First-principles data

1. manganese gold sulfide MnAuS2 [P63/mmc, No. 194], (10-11)-oriented surface: r2SCAN surface energy 0.47 J/m²